PET-MAD-S 1.6 (machine-learned potential) predicts that CaInN (space group P4/nmm) has a cell volume V (Z = 2) of 110.4 Å³.

GGA-PBEsol predicts that Ga4SbPBi2 (space group I-4) has a cell volume V of 440.2 Å³ and a number of formula units Z of 2.

r²SCAN gives Gd2Zn2O5 (space group Pna2_1) a cell volume V of 497.5 Å³ and a number of formula units Z of 4.

GGA-PBEsol predicts that Ba2RhNbO6 (space group Fm-3m) has a cell volume V of 518.1 Å³, a number of formula units Z of 4 and a volume per atom of 12.95 Å³.

PET-OMAD-S (machine-learned potential) predicts that rock-salt lead selenide (space group Fm-3m) has a cell volume V (8 atoms) of 227.5 Å³ and a volume per atom of 28.44 Å³.

r²SCAN predicts that LaCo2SiN (space group Cmcm) has a cell volume V of 276.2 Å³, a number of atoms in the cell of 20 and a volume per atom of 13.81 Å³.

vdW-DF-cx predicts that PbGe2Te3 (space group Immm) has a cell volume V of 352.6 Å³, a number of formula units Z of 2 and a volume per atom of 29.38 Å³.

rVV10 gives GaAl2Te3 (space group C2/m) a cell volume V (24 atoms) of 765.7 Å³.